Calculated properties

formula, space group, system, theory, result
In2RbCsAs2O, Cm, -, DFT-r2SCAN, θ_D from the mean sound velocity 200.3 K
Ag2PdO2, Immm, -, DFT-r2SCAN, magnetic moment 0.0 μB/atom
orthorhombic CaCl2(100) on top of orthorhombic YF3(010), -, -, r2SCAN+rVV10, ideal work of separation 0.589 J/m^2; shortest interatomic distance across the interface 2.27 Å; interface dipole (ID) 0.944 eV
AuHgNi10, C2/m, "+4.5% shear, axes [010] and [100]", DFT-PBEsol, average distance from each atom to its closest neighbor 2.445 Å; shortest Au nearest-neighbour distance 2.495 Å; first-shell Au bond distance (max.) 2.610 Å
Y2Cr3Si4, P21/c, -, DFT-r2SCAN, minimum Si–Si interatomic distance 2.51 Å; NN Cr–Si separation 2.54 Å; NN Y–Si separation 2.83 Å
Al4TiSc3, P4/mmm, -, DFT-r2SCAN, mean net atomic charge of Sc from Bader analysis 1.28 e; mean net atomic charge of Ti from Bader analysis 0.74 e; mean net atomic charge of Al from Bader analysis -1.15 e
AlAsSe4, C2/c, -, r2SCAN+rVV10, dE_g/dP -169 meV/GPa; theoretical band gap volume deformation potential 1.99 eV; theoretical change in the smallest direct energy gap per unit volumetric strain 0.95 eV; bulk modulus −V(∂P/∂V) 11.8 GPa
MnFePd2, Cmmm, -, DFT-r2SCAN, magnetic moment 0.0 μB/atom